Formula; Space group; Functional; Result
CsSrPSe₄; #11; r²SCAN+rVV10; "average Bader volume of Cs 39.1 Å³; average Bader volume of Sr 19.6 Å³; average Bader volume of P 14.4 Å³; average Bader volume of Se 36.9 Å³"
Na₂NiRh₂S₆; #12; DFT-r2SCAN; "average Bader volume of Na 9.5 Å³; average Bader volume of Ni 9.3 Å³; average Bader volume of Rh 14.1 Å³; average Bader volume of S 24.7 Å³"
SrLaNi₂; #38; DFT-r2SCAN; "average Bader volume of Sr 22.1 Å³; average Bader volume of La 27.7 Å³; average Bader volume of Ni 25.4 Å³"
TiRh₃Zn₂; #123; DFT-r2SCAN; "average Bader volume of Ti 8.8 Å³; average Bader volume of Rh 17.3 Å³; average Bader volume of Zn 10.9 Å³"
Ba₅P₄; #64; r²SCAN+rVV10; "average Bader volume of Ba 28.6 Å³; average Bader volume of P 36.9 Å³"
La₂Bi₄O₉; #165; DFT-r2SCAN; "average Bader volume of La 19.2 Å³; average Bader volume of Bi 19.8 Å³; average Bader volume of O 14.8 Å³"
AgBi₃O₂(PO₄)₂; #1; DFT-r2SCAN; "average Bader volume of Ag 19.6 Å³; average Bader volume of Bi 18.1 Å³; average Bader volume of P 2.8 Å³; average Bader volume of O 14.6 Å³"
V₅Ir₂Pt₄; #55; DFT-r2SCAN; "average Bader volume of V 9.4 Å³; average Bader volume of Ir 17.6 Å³; average Bader volume of Pt 19.0 Å³"
TaNb₂Mn₉; #166; DFT-r2SCAN; "average Bader volume of Ta 18.0 Å³; average Bader volume of Nb 16.0 Å³; average Bader volume of Mn 13.5 Å³"
PbAl2Si2O8; C2/c; DFT-r2SCAN; "average Bader volume of Pb 23.2 Å³; average Bader volume of Al 3.5 Å³; average Bader volume of Si 2.8 Å³; average Bader volume of O 17.9 Å³"
AlHTe; P1; r²SCAN+rVV10; "average Bader volume of Al 11.6 Å³; average Bader volume of H 10.1 Å³; average Bader volume of Te 49.4 Å³"
NaAcP₂S₆; #2; DFT-r2SCAN; "average Bader volume of Na 11.0 Å³; average Bader volume of Ac 24.3 Å³; average Bader volume of P 10.8 Å³; average Bader volume of S 32.7 Å³"
ScCoPtGa; #216; DFT-r2SCAN; "average Bader volume of Sc 9.5 Å³; average Bader volume of Co 14.1 Å³; average Bader volume of Pt 22.6 Å³; average Bader volume of Ga 13.5 Å³"
TiNiRhSn; #119; DFT-r2SCAN; "average Bader volume of Ti 9.9 Å³; average Bader volume of Ni 13.6 Å³; average Bader volume of Rh 18.9 Å³; average Bader volume of Sn 17.3 Å³"
Ti₂IrPdCu₂In₂; #115; DFT-r2SCAN; "average Bader volume of Ti 10.3 Å³; average Bader volume of Ir 22.8 Å³; average Bader volume of Pd 20.1 Å³; average Bader volume of Cu 14.2 Å³; average Bader volume of In 16.4 Å³"
NaLi2InBr6; R3; r²SCAN+rVV10; "average Bader volume of Na 9.3 Å³; average Bader volume of Li 3.9 Å³; average Bader volume of In 15.2 Å³; average Bader volume of Br 37.5 Å³"
Ag₂CdCl₄; #121; r²SCAN+rVV10; "average Bader volume of Ag 23.1 Å³; average Bader volume of Cd 19.7 Å³; average Bader volume of Cl 29.2 Å³"
bismuth orthophosphate; #141; DFT-r2SCAN; "average Bader volume of Bi 16.1 Å³; average Bader volume of P 2.8 Å³; average Bader volume of O 14.9 Å³"
YCo₂P₂; #164; DFT-r2SCAN; "average Bader volume of Y 14.4 Å³; average Bader volume of Co 12.3 Å³; average Bader volume of P 18.5 Å³"
Mn₃Fe; #123; DFT-r2SCAN; "average Bader volume of Mn 12.8 Å³; average Bader volume of Fe 13.8 Å³"
K₃ScZr₂S₆; #12; DFT-r2SCAN; "average Bader volume of K 19.9 Å³; average Bader volume of Sc 10.6 Å³; average Bader volume of Zr 13.6 Å³; average Bader volume of S 29.1 Å³"
Gd₂Fe₁₇C₃; #166; DFT-r2SCAN; "average Bader volume of Gd 16.0 Å³; average Bader volume of Fe 12.5 Å³; average Bader volume of C 10.5 Å³"
C5H6ClN3O; P21/c; r²SCAN+rVV10; "average Bader volume of C 7.5 Å³; average Bader volume of H 5.0 Å³; average Bader volume of O 13.7 Å³; average Bader volume of N 16.4 Å³; average Bader volume of Cl 28.5 Å³"
Ba2(H2PO3)2(C2O4); C2/c; r²SCAN+rVV10; "average Bader volume of Ba 23.7 Å³; average Bader volume of H 4.8 Å³; average Bader volume of C 5.0 Å³; average Bader volume of P 3.6 Å³; average Bader volume of O 16.0 Å³"